Computed values

1. NiAs-type MgSe (P6₃/mmc, No. 194): DFT (r2SCAN) volume of the conventional unit cell 81.82 Å³, number of atoms in the cell 4
2. Ga₄Sb₃As (Cm, No. 8): DFT-PBE cell volume V 454.3 Å³, number of formula units Z 2, volume per atom 28.39 Å³
3. CuSc2GaO6 (Ibca): r2SCAN+U volume of the conventional unit cell (Z = 8) 875.2 Å³, volume per atom 10.94 Å³
4. YPdP (P6₃/mmc, No. 194): WC unit cell volume 110.8 Å³, number of formula units Z 2
5. Li₄PtO₄ (I4/m, No. 87): DFT (r2SCAN) conventional cell volume 177.2 Å³, number of atoms in the cell 18
6. CaCuAs (P4/nmm, No. 129): DFT (LDA) conventional cell volume (6 atoms) 109.2 Å³, volume per atom 18.19 Å³
7. U3Ni3As4 (I-43d): DFT (r2SCAN) unit cell volume 724.4 Å³, number of atoms in the cell 40
8. Mg3BN3 (P4/mmm): TPSS cell volume (Z = 1) 75.75 Å³, volume per atom 10.82 Å³
9. Y₅GaN₆ (P-6m2, No. 187): PET-OMAD-S (machine-learned potential) unit cell volume (12 atoms) 191.6 Å³
10. CaPd₅C₃ (P-3, No. 147): DFT (r2SCAN) unit-cell volume 993.6 Å³, number of atoms in the cell 72, volume per atom 13.80 Å³
11. Zr₂B₂Se (P6₃/mmc, No. 194): r2SCAN+rVV10 conventional cell volume (10 atoms) 138.1 Å³
12. Gd₂ZrO₅ (Cmcm, No. 63): rigid-ion Morse (force field) unit cell volume (32 atoms) 521.7 Å³, volume per atom 16.30 Å³
13. Zr₃Hf₂TiGeSi₂ (Amm2, No. 38): DFT (r2SCAN) unit cell volume (18 atoms) 340.2 Å³, volume per atom 18.90 Å³
14. TiSiAs (Pnma): DFT (r2SCAN) volume of the conventional unit cell (Z = 4) 189.8 Å³
15. CsGaSBr₂ (C2/m, No. 12): hybrid DFT (HSE06) volume of the conventional unit cell (20 atoms) 790.0 Å³, volume per atom 39.50 Å³
16. GaBN₂ (R3m, No. 160): DFT-PBEsol conventional cell volume (hexagonal axes, Z = 3) 102.7 Å³
17. InGaO₃ (R3c, No. 161): DFT (r2SCAN) conventional cell volume (hexagonal axes) 330.9 Å³, number of atoms in the cell 30
18. IrTe₂Br (Pmma, No. 51): r2SCAN+rVV10 cell volume 236.2 Å³, number of formula units Z 2, volume per atom 29.53 Å³
19. In₅GaSn (Imma, No. 74): DFT (r2SCAN) volume of the unit cell 726.6 Å³, number of formula units Z 4
20. WAs2 (Cmc21): DFT-PBEsol unit cell volume (Z = 4) 201.7 Å³
21. La₂Ag₂O₂SeS (P4mm, No. 99): DFT (r2SCAN) unit cell volume 155.6 Å³, number of formula units Z 1
22. Hf₂N₂S (P-3m1, No. 164): DFT (r2SCAN) cell volume (Z = 1) 70.63 Å³
23. Zr₆C (P-31m, No. 162): r2SCAN+SOC unit cell volume (Z = 1) 148.9 Å³
24. Cs2Se (P-3m1): rev-vdW-DF2 unit-cell volume (3 atoms) 142.0 Å³
25. Nb₂InC (R3m, No. 160): DFT-PBEsol unit cell volume (hexagonal axes, 12 atoms) 185.2 Å³, volume per atom 15.43 Å³
26. Sr4Sc4In3Ga (I4mm): hybrid DFT (HSE06) volume of the conventional unit cell (24 atoms) 761.2 Å³, volume per atom 31.71 Å³
27. Zr₇Au (P4/mmm, No. 123): DFT (r2SCAN) unit cell volume 175.2 Å³, number of atoms in the cell 8
28. TiMo₃S₅Te₃ (P3m1, No. 156): HSE06+D3(BJ) unit cell volume 228.9 Å³, number of formula units Z 1
29. KCr3S5 (C2/m): DFT (r2SCAN) volume of the conventional unit cell 689.0 Å³, number of formula units Z 4
30. Sr3CdS4 (Pm-3m): DFT (r2SCAN) volume of the conventional unit cell (8 atoms) 207.3 Å³, volume per atom 25.91 Å³
31. Fe₇Ni (Pmmm, No. 47): MACE-MPA-0 (machine-learned potential) unit cell volume (8 atoms) 94.79 Å³, volume per atom 11.85 Å³
32. ilmenite-type ZnTiO₃ (R-3, No. 148): DFT-PBEsol unit cell volume (hexagonal axes) 307.9 Å³, number of atoms in the cell 30